Simulation summary

When mercury bromide (HgBr2) (P-3m1) is calculated with r2SCAN+rVV10, the net moment is 0.00 μB/formula unit.
We ran r2SCAN+rVV10 on Tl2Se2Br (I4/mmm) and found that its total spin moment is 0.00 μB/formula unit.
We ran LAK on lanthanum iron oxide (LaFeO3) (Imma) (remark: other calculations of this phase find no net moment) and found that its net moment is 5.00 μB/formula unit.
We ran DFT-r2SCAN on MgAlNbWN4 (P3m1) and found that its magnetic moment is 0.00 μB/formula unit.
We ran DFT-HSE06 on BaYO(BO3) (Amm2) and found that its total magnetic moment is 0.00 μB per formula unit.
We ran DFT-HSE06 on Al4C2SeS (P3m1) and found that its net magnetic moment per formula unit is 0.00 μB.
We ran r2SCAN+rVV10 on BiSbSe3 (P2/m) and found that its net magnetic moment per formula unit is 0.00 μB.
We ran DFT-PBEsol on intermetallic GdAgGa2Al (I-4m2) (remark: another spin order may be lower) and found that its total magnetic moment is 7.04 μB per formula unit.